Computed values

1. tetragonal LaRuGa (P4/nmm): DFT-r2SCAN lowest optical phonon at the zone centre (negative if imaginary) 75.54 cm⁻¹
2. monoclinic Al2Ta4O13 (C2/m): DFT-PBE density 6.68 g/cm³
3. CdBeTe2 (I-42d): DFT-HSE06 calculated least direct gap 2.71 eV
4. tetragonal U2Os4Ir2B (I4/mmm): DFT-r2SCAN density 19.73 g/cm³, energy above competing phases 24 meV/atom, cohesive energy 7.50 eV/atom, states at Fermi level 0.86 per eV per atom
5. monoclinic NaAsTe2 (P21): r²SCAN+rVV10 net moment 0.0 μB/atom
6. CsKTe2 (Fm-3m): DFT-PBE volume 43 Å³/atom
7. monoclinic SnWO5 (Pm): DFT-PBEsol lattice constant a 3.794 Å, lattice constant b 3.778 Å, lattice constant c 6.730 Å, density 6.650 g/cm³, mean distance to the nearest neighbour 1.898 Å, β of the conventional cell 98.01 °
8. orthorhombic Zn2GeO4 (Pbam): DFT-r2SCAN net moment 0.0 μB/atom
9. orthorhombic Cr4CN3 (Cmmm): DFT-PBEsol (remark: not the ground state) density 6.554 g/cm³, mean distance to the nearest neighbour 2.004 Å, lattice constant a 5.734 Å, lattice constant b 8.093 Å, lattice constant c 2.861 Å, mean distance from Cr to its 6 nearest neighbours 2.025 Å
10. trigonal Ca2AsCl (P3m1), S_{Cl}, 1 of 9 replaced: DFT-PBEsol substitution energy 1.5 eV
11. tetragonal SrAu2S2 (I41/amd): r²SCAN+rVV10 density 7.64 g/cm³, energy above competing phases 5 meV/atom, cohesive energy 4.17 eV/atom
12. tetragonal HfNb3Ge (I4/mmm): DFT-r2SCAN density 9.60 g/cm³, cohesive energy 6.25 eV/atom, states at Fermi level 0.789 per eV per atom